Calculated properties

monoclinic Cu₂K₂TeO₆ in No. 12 / r2SCAN / absolute local spin moment on Cu including SOC: 0.65 μB
monoclinic CdS₂O₃·2H₂O in No. 14 / r2SCAN+rVV10 / average vibrational frequency of the cadmium atoms: 104 1/cm / average vibrational frequency of the hydrogen atoms: 1676 1/cm / average vibrational frequency of the sulfur atoms: 439 1/cm / average vibrational frequency of the oxygen atoms: 453 1/cm
tetragonal Sn₂Ru₂ZrHf in No. 115 / PET-OMAD-S (machine-learned potential) / lowest q = 0 optical phonon frequency ν_opt (minus sign if imaginary): 64.27 1/cm
Si→C substitution at the TiN(001)/Si(001) junction interface, 1.35·10¹⁴ at./cm² / r2SCAN (remark: an idealized interface; this method failed its lab check) / electron Schottky barrier height: 0.38 eV / p-type Schottky barrier height: 0.40 eV